* CaPtIn2 (#63): optB86b-vdW formation energy -0.7 eV per atom
* CuAlSeTe (I212121): HSE06 formation energy -0.6 eV per atom
* BaMnV2O8 (#147): r2SCAN+U formation energy -2.5 eV per atom
* PtInS4 (#164): r2SCAN+rVV10 formation energy -0.5 eV per atom
* Sc2Ir2B (#127): r2SCAN formation energy -0.7 eV per atom
* ScInAl2O6 (P-3m1): MACE-MPA-0 (machine-learned potential) formation energy -2.9 eV per atom
* AgMgRhH6 (#216): r2SCAN formation energy -0.2 eV per atom
* Bi2RhS4 (#12): r2SCAN formation energy -0.4 eV per atom
* TaPtIn (#216): RPA@r2SCAN formation energy -0.4 eV per atom
* BaPdSn (#14): r2SCAN formation energy -0.8 eV per atom
* YbYS3 (Cmcm): r2SCAN formation energy -2.2 eV per atom
* ZnNiP2O7 (#14): r2SCAN+U formation energy -2.2 eV per atom